InFe5 (P-3m1); PBEsol; unit-cell volume (6 atoms) 74.89 Å³; volume per atom 12.48 Å³
RbFeF3 (Pm-3m); PBE (remark: not the ground state); volume of the conventional unit cell 74.69 Å³; number of formula units Z 1
Cd5ZnO6 (P31m); PBEsol; conventional cell volume (Z = 1) 183.3 Å³
MgZnTe2 (Fdd2); r²SCAN; unit cell volume 995.0 Å³; number of atoms in the cell 32
YCoC2 (Amm2); LDA; unit-cell volume (8 atoms) 90.96 Å³
Pd4Mg2ScCa (R-3m); r²SCAN; cell volume V (hexagonal axes) 429.1 Å³; number of atoms in the cell 24; volume per atom 17.88 Å³
CaSnTe2 (P4/nmm); HSE06+D3; unit cell volume (8 atoms) 244.6 Å³
NbZrGe (P4/nmm); HSE06; volume of the conventional unit cell 111.1 Å³; number of formula units Z 2